Simulation summary

At the r2SCAN+U level, potassium hexafluorocobaltate(III) (Cmmm) shows a magnetic moment per formula unit of 0.00 μB. According to OFR2, Co8Ge (I4/mmm) has a net moment per formula unit of 11.72 μB. According to PBEsol, CoAgNi5 (R3m) (remark: another spin order may be lower) has a net magnetic moment of 4.49 μB/formula unit. At the r2SCAN level, Na2Al2O(BO3)2 (P-31c) shows a total magnetic moment per formula unit of 0.00 μB. According to r2SCAN+rVV10, Mg10Sb2Te7 (I-4m2) has a magnetic moment of 0.00 μB per formula unit. According to r2SCAN, YSc2Si4 (Immm) has a net moment per formula unit of 0.00 μB. According to r2SCAN+rVV10, RbMgPuTe3 (P21/m) has a total spin moment of 0.00 μB/formula unit. According to r2SCAN+rVV10, K3Ag2CeBr9 (P-3m1) has a net magnetic moment of 0.00 μB per formula unit. According to PBEsol, CoAl4Ge (I4/mcm) has a total spin moment of 0.00 μB per formula unit. According to r2SCAN, Fe5Al3 (Im-3m) has a magnetic moment of 12.04 μB/formula unit. According to r2SCAN+rVV10, Rh2Se3 (Pbcn) has a net moment per formula unit of 0.00 μB. At the LDA level, Fe2CoPd (C2/m) (remark: another spin order may be lower) shows a M_tot of 7.13 μB per formula unit. According to r2SCAN+U+rVV10, MnVBr6 (C2) (remark: the magnetic order is undecided) has a total spin moment per formula unit of 6.0 μB. At the r2SCAN level, Ca2LaRu (Pnma) shows a magnetic moment of 0.33 μB/formula unit. According to r2SCAN+U, manganese selenite (P21/c) has a total magnetic moment of 0.00 μB/formula unit. According to r2SCAN, KMnTe2 (I-4m2) (remark: doubtful: it relaxed to a cell whose proportions differ from the given one's by over 8%) has a magnetic moment of 4.0 μB per formula unit. At the r2SCAN level, ThAgSn2 (P4/mmm) shows a total spin moment of 0.00 μB per formula unit. According to r2SCAN+rVV10, V6CuAu (Pm-3) (remark: doubtful; another spin order may be lower) has a magnetic moment of 2.68 μB per formula unit. At the r2SCANh level, MgCdS2 (Pmc21) shows a magnetic moment per formula unit of 0.00 μB. At the r2SCAN level, NbCo4Ag (F-43m) shows a total spin moment of 5.82 μB per formula unit. At the r2SCAN level, CoZn8 (P-62m) (remark: another spin order may be lower) shows a total magnetic moment of 1.18 μB/formula unit. At the r2SCAN level, Co3Ga2Al (P4/mmm) shows a net magnetic moment of 0.00 μB/formula unit. At the PBE level, CsCaNi4As4 (P4/mmm) shows a magnetic moment of 0.00 μB/formula unit. According to PBE, cuprous chromite (R-3m) (remark: not the ground state) has a total magnetic moment of 3.0 μB/formula unit. According to PBEsol, H2InFeO4 (Pm) has a total magnetic moment per formula unit of 0.00 μB. According to HSEsol, wolframite-type iron tungstate (remark: in its own antiferromagnetic order) has a total spin moment of 0.00 μB per formula unit. At the mBEEF level, In2TiFCl4 (P4/mmm) (remark: another spin order may be lower) shows a total spin moment of 1.00 μB per formula unit. According to mBEEF, FeCoSi2 (P4/mmm) (remark: another spin order may be lower) has a total magnetic moment of 1.13 μB/formula unit. At the r2SCAN+rVV10 level, Sr2Si5N8 (Pmn21) shows a net magnetic moment of 0.00 μB/formula unit. According to r2SCAN, CaCu2ZrO4 (Pbcm) has a net moment per formula unit of 0.00 μB. At the r2SCAN level, Co6Zn2CN (P4/mmm) shows a magnetic moment of 6.45 μB per formula unit. At the r2SCAN level, KCu3PtO6 (R-3m) (remark: the magnetic order is undecided) shows a magnetic moment of 2.00 μB per formula unit.